First-principles data

Crystal, Case, Functional, Energy in LDA above the mixture of its competing phases [meV per atom]
pseudobrookite-type cobalt dititanate, compare: mixture, LDA against the same mixture relaxed again, 24